Calculated properties

DFT (r2SCAN) gives In3O in R-3m a net magnetic moment μ of 0.00 μB per atom.
DFT (r2SCAN) predicts that Ce₃NpO₈ in R3̄m has a net magnetic moment μ of 0.25 μB per atom.
r²SCANh gives LuMoO₄ in P1̄ a net magnetic moment μ of 0.00 μB per atom.
r²SCAN+rVV10 predicts that Y₂O₂(O₂) in C2/m has a net magnetic moment μ of 0.00 μB per atom.
vdW-DF-cx gives CsGdCdSe₃ in Cmcm (remark: in its own antiferromagnetic order) a net magnetic moment μ of 0.00 μB per atom.
sX-LDA gives VAlO₃ in P2₁/m (remark: not the ground state) a net magnetic moment μ of 0.40 μB per atom.
r²SCAN+U gives Ca₃NpO₆ in R3̄ a net magnetic moment μ of 0.00 μB per atom.
DFT (r2SCAN) predicts that Ca3Co4Ga4 in I-43m has a net magnetic moment μ of 0.00 μB per atom.
DFT (r2SCAN) predicts that Nb3Sb2Te5 in I-43m has a net magnetic moment μ of 0.00 μB per atom.
DFT (PBEsol) gives MgCrIn₄Se₈ in R3m a net magnetic moment μ of 0.25 μB per atom.
DFT (r2SCAN) predicts that a slab cut parallel to the (100) plane of CePd₂Si₂ (approximately 8 Å thick, with La on the outermost Ce sites) has a net magnetic moment μ of 0.08 μB per atom.
optB88-vdW gives AgCo4Ni3 in P3m1 a net magnetic moment μ of 1.00 μB per atom.
r²SCAN+rVV10 gives Ag₂HgSiTe₃Se in Cm a net magnetic moment μ of 0.00 μB per atom.
DFT (r2SCAN) predicts that Ni₈Rh₆Zn in P1̄ has a net magnetic moment μ of 0.75 μB per atom.
DFT (r2SCAN) gives Li₂In in Cmcm a net magnetic moment μ of 0.00 μB per atom.
r²SCAN+U predicts that CsBiCuF₆ in P1 has a net magnetic moment μ of 0.11 μB per atom.